r2SCAN meta-GGA run on Na2Li3(N3)5 in C2/m finished: formation energy = -0.1 eV per atom
r²SCAN+rVV10 run on SnCs2SiH6 in R3m finished: formation energy = -0.2 eV per atom
r²SCAN+D3 run on (HF)3(NF3) in R-3 finished: formation energy = -1.2 eV per atom
r2SCAN meta-GGA run on LiOCN in I-4 finished: formation energy = -1.1 eV per atom
r2SCAN meta-GGA run on NaBiTi2O6 in P4mm finished: formation energy = -2.6 eV per atom
DFT (PBEsol) run on Ru2GeSi in P4/mmm finished: formation energy = -0.5 eV per atom
r2SCAN meta-GGA run on GaPd2Zr2Sb in R3m finished: formation energy = -0.8 eV per atom
rev-vdW-DF2 run on Cu2KSe2 in I4/mmm finished: formation energy = -0.5 eV per atom